DFT results

Crystal & Method & Remark & Harmonic lattice specific heat C_V at 100 K [kJ/(kg K)] & Harmonic lattice specific heat C_V at 150 K [kJ/(kg K)] & Harmonic lattice specific heat C_V at 200 K [kJ/(kg K)] & Harmonic lattice specific heat C_V at 250 K [kJ/(kg K)] & Harmonic lattice specific heat C_V at 300 K [kJ/(kg K)] & Harmonic lattice specific heat C_V at 400 K [kJ/(kg K)] \\
\hline
SiYOx glass (Si:Y = 70:30) & r2SCAN+rVV10 & a learned potential made the glass & 0.234 & 0.357 & 0.457 & 0.537 & 0.603 & 0.700 \\